Simulation summary

## RhAl3 (C2/c)
PET-OMAD-S (machine-learned potential) results
volume of the conventional unit cell: 231.6 Å³
number of atoms in the cell: 16

## Mn3SnH (Pm-3m)
r2SCAN results
cell volume: 64.90 Å³
number of formula units Z: 1

## marcasite iron ditelluride
PBEsol results
unit cell volume (6 atoms): 126.0 Å³
volume per atom: 20.99 Å³

## InAl4As4Sb (I-4m2)
PBEsol results
cell volume V: 500.6 Å³
number of formula units Z: 2